Simulation summary

Within r2SCAN meta-GGA, monoclinic In3 Ru2 Y2 (space group C2/m, no. 12) is found to have a ΔE_hull of 35 meV atom⁻¹, a cohesive energy E_c of 4.44 eV atom⁻¹, an electronic density of states at the Fermi level N(E_F) of 0.56 per eV per atom, a γ_band of 9.17 mJ/(mol K²) and a volumetric mass density of 7.97 g cm⁻³.